compound & symmetry & functional & volume of the conventional unit cell (hexagonal axes, 15 atoms) [Å³] \\
\hline
rhombohedral trinickel diselenide & R32 & LDA & 211.1 \\